DFT results

Calculations on Sm10S19 (P4_2/n) with r²SCAN yield an effective hole mass parallel to the ab plane of 1.2 m_0.